Simulation summary

| formula | space group | functional | result |
|---|---|---|---|
| orthorhombic Ag$_2$BaGeS$_4$ | I222 | PET-OMat-S (machine-learned potential) | unit-cell volume 394.9 Å³; number of atoms in the cell 16 |
| monoclinic Cu$_3$Ag$_2$Ni | P2/m | EAM (force field) | unit cell volume (Z = 1) 83.07 Å³ |
| tetragonal NiZnYGe$_2$ | I$\bar{4}$m2 | r2SCAN+rVV10 | conventional cell volume (10 atoms) 165.8 Å³ |
| tetragonal Hg$_3$Mg$_2$Te$_5$ | I$\bar{4}$m2 | DFT (LDA) | unit-cell volume 664.4 Å³; number of formula units Z 2 |
| cubic MoLi$_2$Se$_4$ | Fd$\bar{3}$m | DFT-PBEsol | volume of the unit cell 1258 Å³; number of atoms in the cell 56 |
| tetragonal MgHo$_2$Ge$_2$ | P4/mbm | DFT-r2SCAN | unit-cell volume (Z = 2) 218.5 Å³ |
| cubic GaLi$_3$ | Fm$\bar{3}$m | PET-OMat-S (machine-learned potential) | cell volume V (Z = 4) 255.8 Å³ |
| trigonal Mg$_2$PbSe$_2$Te | P3m1 | SCAN+rVV10 | unit cell volume (6 atoms) 148.9 Å³; volume per atom 24.82 Å³ |
| BaCu2Si | Pmmn | DFT-PBEsol | conventional cell volume 163.5 Å³; number of formula units Z 2 |
| orthorhombic CsLiSO$_4$ (caesium lithium sulphate) | Pnma | AM05 | cell volume V 471.2 Å³; number of formula units Z 4 |
| triclinic FeCu$_5$O$_4$ | P$\bar{1}$ | DFT-HSE06 | conventional cell volume 560.8 Å³; number of atoms in the cell 40 |
| orthorhombic Al$_2$ScN$_3$ | Amm2 | DFT-PBEsol | volume of the unit cell 263.8 Å³; number of formula units Z 4; volume per atom 10.99 Å³ |